First-principles data

Compound & Space group & Theory & Result \\
\hline
Ag2 Bi3 Li1 Se6 & C2/m & r²SCAN+rVV10 & electrons per atom (filled shells, Ag 4d) 9.9; band centre from the valence band top (filled shells, Ag 4d) -3.64 eV; electrons per atom (filled shells, Bi 6s) 2.0; band centre from the valence band top (filled shells, Bi 6s) -10.63 eV; electrons per atom (filled shells, Bi 6p) 2.3; electrons per atom (filled shells, Se 4p) 4.7 \\
Ca2 Ga3 Ni4 Zn1 & P-4m2 & r²SCAN & electrons per atom (filled shells, Ga 4p) 2.8; band centre from the Fermi level (filled shells, Ga 4p) -2.78 eV \\
Bi2 Sb1 Se3 Y6 & C2/m & r²SCAN+rVV10 & electrons per atom (filled shells, Y 4d) 2.1; electrons per atom (filled shells, Bi 6s) 1.6; band centre from the Fermi level (filled shells, Bi 6s) -11.44 eV; electrons per atom (filled shells, Bi 6p) 3.8; band centre from the Fermi level (filled shells, Bi 6p) -2.80 eV; electrons per atom (filled shells, Sb 5s) 1.5 \\
VO(H$_{2}$PO$_{2}$)$_{2}$·H$_{2}$O & C2/c & r²SCAN+U+rVV10 & electrons per atom (filled shells, O 2p) 4.9; band centre from the valence band top (filled shells, O 2p) -4.13 eV \\
Ca3FeN3 & Cmcm & r²SCAN & electrons per atom (filled shells, Fe 3d) 6.2; band centre from the valence band top (filled shells, Fe 3d) -3.33 eV; electrons per atom (filled shells, N 2p) 4.6; band centre from the valence band top (filled shells, N 2p) -2.87 eV \\
As1 Fe2 Pd8 & C2/m & r²SCAN & electrons per atom (filled shells, Fe 3d) 6.3; band centre from the Fermi level (filled shells, Fe 3d) -4.06 eV; electrons per atom (filled shells, Pd 4d) 9.3; band centre from the Fermi level (filled shells, Pd 4d) -3.01 eV; electrons per atom (filled shells, As 4s) 1.7; band centre from the Fermi level (filled shells, As 4s) -11.76 eV \\
Ga3 Ir1 Rh2 Ti3 & P-62m & r²SCAN & electrons per atom (filled shells, Ga 4s) 1.1; band centre from the Fermi level (filled shells, Ga 4s) -7.30 eV; electrons per atom (filled shells, Ga 4p) 2.4; band centre from the Fermi level (filled shells, Ga 4p) -3.43 eV \\
Ba1 Sc4 Zn5 & P4/mmm & r²SCAN & electrons per atom (filled shells, Ba 5p) 6.0; band centre from the Fermi level (filled shells, Ba 5p) -14.13 eV; electrons per atom (filled shells, Sc 3d) 2.2; band centre from the Fermi level (filled shells, Sc 3d) -1.51 eV; electrons per atom (filled shells, Zn 3d) 9.9; band centre from the Fermi level (filled shells, Zn 3d) -7.21 eV \\
Y8 Zn1 & I4/mmm & r²SCAN & electrons per atom (filled shells, Y 4d) 2.1; band centre from the Fermi level (filled shells, Y 4d) -0.95 eV; electrons per atom (filled shells, Zn 3d) 10; band centre from the Fermi level (filled shells, Zn 3d) -6.69 eV \\
B2 DySb & - & r²SCAN+rVV10 & electrons per atom (filled shells, Dy 5d) 2.1; electrons per atom (filled shells, Sb 5s) 1.6; band centre from the Fermi level (filled shells, Sb 5s) -9.43 eV; electrons per atom (filled shells, Sb 5p) 3.7; band centre from the Fermi level (filled shells, Sb 5p) -2.66 eV \\
Cl7 Fe1 Se1 & P1 & r²SCAN+U+rVV10 & electrons per atom (filled shells, Fe 3d) 5.8; band centre from the valence band top (filled shells, Fe 3d) -5.06 eV; electrons per atom (filled shells, Se 4p) 2.9; electrons per atom (filled shells, Cl 3p) 5.3; band centre from the valence band top (filled shells, Cl 3p) -1.62 eV \\
Br1 Cl3 H2 Sc2 & P3m1 & r²SCAN+rVV10 & electrons per atom (filled shells, Sc 3d) 1.7; electrons per atom (filled shells, H 1s) 1.2; band centre from the valence band top (filled shells, H 1s) -3.02 eV; electrons per atom (filled shells, Br 4p) 5.3; band centre from the valence band top (filled shells, Br 4p) -2.21 eV; electrons per atom (filled shells, Cl 3p) 5.4 \\
Sr2AcUS6 & P21/c & r²SCAN+rVV10 & electrons per atom (filled shells, S 3p) 4.8; band centre from the valence band top (filled shells, S 3p) -1.82 eV \\
V2IrAl & F-43m & r²SCAN & electrons per atom (filled shells, V 3d) 3.9; band centre from the Fermi level (filled shells, V 3d) -2.09 eV; electrons per atom (filled shells, Ir 5d) 8.0; band centre from the Fermi level (filled shells, Ir 5d) -3.95 eV; electrons per atom (filled shells, Al 3p) 2.5; band centre from the Fermi level (filled shells, Al 3p) -3.82 eV \\
Cu1 Zn5 & P-62m & r²SCAN & electrons per atom (filled shells, Cu 3d) 9.8; band centre from the Fermi level (filled shells, Cu 3d) -3.57 eV; electrons per atom (filled shells, Zn 3d) 10; band centre from the Fermi level (filled shells, Zn 3d) -8.05 eV \\
Cu3 La3 O20 Sr6 Ti3 & Cm & r²SCAN & electrons per atom (filled shells, La 5d) 1.2; band centre from the valence band top (filled shells, La 5d) -3.13 eV; electrons per atom (filled shells, La 4f) 0.2; band centre from the valence band top (filled shells, La 4f) -2.27 eV; electrons per atom (filled shells, Cu 3d) 9.1; band centre from the valence band top (filled shells, Cu 3d) -3.02 eV \\
Hg3 S2 Tl2 & Cmmm & r²SCAN+rVV10 & electrons per atom (filled shells, Hg 5d) 9.9; band centre from the valence band top (filled shells, Hg 5d) -6.89 eV; electrons per atom (filled shells, Tl 6s) 1.8; band centre from the valence band top (filled shells, Tl 6s) -4.79 eV; electrons per atom (filled shells, Tl 6p) 1.3; electrons per atom (filled shells, S 3p) 4.7 \\
Bi2 Mo1 S1 & C2/m & r²SCAN+rVV10 & electrons per atom (filled shells, Mo 4d) 5.3; band centre from the Fermi level (filled shells, Mo 4d) -3.25 eV; electrons per atom (filled shells, Bi 6s) 1.8; band centre from the Fermi level (filled shells, Bi 6s) -11.17 eV; electrons per atom (filled shells, Bi 6p) 3.1; band centre from the Fermi level (filled shells, Bi 6p) -2.95 eV \\
Cs1 Cu2 Rb1 Se2 & P2$_{1}$/m & r²SCAN+rVV10 & electrons per atom (filled shells, Se 4p) 5.1; band centre from the valence band top (filled shells, Se 4p) -2.46 eV \\
Cd1 In1 Y1 & P6$_{3}$mc & r²SCAN & electrons per atom (filled shells, In 5p) 3.0; band centre from the Fermi level (filled shells, In 5p) -2.14 eV \\
Y2PdPt9 & P4/mmm & r²SCAN & electrons per atom (filled shells, Y 4d) 2.2; band centre from the Fermi level (filled shells, Y 4d) -3.54 eV; electrons per atom (filled shells, Pd 4d) 9.3; band centre from the Fermi level (filled shells, Pd 4d) -2.53 eV; electrons per atom (filled shells, Pt 5d) 9.0; band centre from the Fermi level (filled shells, Pt 5d) -3.14 eV \\
F2 I1 Tl3 & P2$_{1}$/m & r²SCAN+rVV10 & electrons per atom (filled shells, Tl 6s) 1.8; band centre from the valence band top (filled shells, Tl 6s) -3.44 eV; electrons per atom (filled shells, Tl 6p) 0.8; band centre from the valence band top (filled shells, Tl 6p) -3.24 eV; electrons per atom (filled shells, I 5p) 5.2; band centre from the valence band top (filled shells, I 5p) -1.18 eV \\
Mg3TiPt4 & Pmma & r²SCAN & electrons per atom (filled shells, Ti 3d) 2.8; band centre from the Fermi level (filled shells, Ti 3d) -2.77 eV; electrons per atom (filled shells, Pt 5d) 9.2; band centre from the Fermi level (filled shells, Pt 5d) -3.67 eV \\
La4PTeS2 & P2/m & r²SCAN+rVV10 & electrons per atom (filled shells, La 5d) 2.1; electrons per atom (filled shells, La 4f) 0.2; band centre from the Fermi level (filled shells, La 4f) -2.36 eV; electrons per atom (filled shells, P 3p) 3.8; band centre from the Fermi level (filled shells, P 3p) -2.62 eV; electrons per atom (filled shells, Te 5s) 1.5 \\
Ir3 La6 P1 & P2$_{1}$/m & r²SCAN & electrons per atom (filled shells, P 3p) 3.9; band centre from the Fermi level (filled shells, P 3p) -2.51 eV \\
Cr1 Mn1 Sc1 & I2$_{1}$2$_{1}$2$_{1}$ & r²SCAN & electrons per atom (filled shells, Sc 3d) 1.9; band centre from the Fermi level (filled shells, Sc 3d) -1.46 eV; electrons per atom (filled shells, Cr 3d) 5.0; band centre from the Fermi level (filled shells, Cr 3d) -2.11 eV; electrons per atom (filled shells, Mn 3d) 5.6; band centre from the Fermi level (filled shells, Mn 3d) -3.20 eV \\
La1 Mn1 N3 & C2/m & r²SCAN & electrons per atom (filled shells, N 2p) 3.7; band centre from the valence band top (filled shells, N 2p) -4.65 eV \\
C$_{14}$H$_{32}$MgN$_{10}$O$_{16}$ & P-1 & r²SCAN+rVV10 & electrons per atom (filled shells, H 1s) 0.5; band centre from the valence band top (filled shells, H 1s) -6.82 eV \\
C$_{10}$H$_{18}$O$_{4}$S$_{2}$ & P2$_{1}$/c & r²SCAN+rVV10 & electrons per atom (filled shells, C 2p) 3.2; band centre from the valence band top (filled shells, C 2p) -2.99 eV; electrons per atom (filled shells, H 1s) 0.8; band centre from the valence band top (filled shells, H 1s) -4.20 eV; electrons per atom (filled shells, O 2p) 4.8; band centre from the valence band top (filled shells, O 2p) -2.14 eV \\
Ni6 Si1 Sn2 & P-62m & r²SCAN & electrons per atom (filled shells, Ni 3d) 9.0; band centre from the Fermi level (filled shells, Ni 3d) -1.90 eV; electrons per atom (filled shells, Sn 5s) 1.4; band centre from the Fermi level (filled shells, Sn 5s) -8.35 eV; electrons per atom (filled shells, Sn 5p) 3.0; band centre from the Fermi level (filled shells, Sn 5p) -3.92 eV \\
PbCo2V2O8 & I41cd & r²SCAN+U & electrons per atom (filled shells, V 3d) 2.9; band centre from the valence band top (filled shells, V 3d) -3.81 eV; electrons per atom (filled shells, O 2p) 4.9; band centre from the valence band top (filled shells, O 2p) -3.06 eV \\
As1 Ge1 Te1 & Pnna & r²SCAN+rVV10 & electrons per atom (filled shells, Ge 4s) 1.4; band centre from the valence band top (filled shells, Ge 4s) -8.97 eV; electrons per atom (filled shells, Ge 4p) 2.5; electrons per atom (filled shells, As 4s) 1.7; band centre from the valence band top (filled shells, As 4s) -10.25 eV; electrons per atom (filled shells, As 4p) 3.3 \\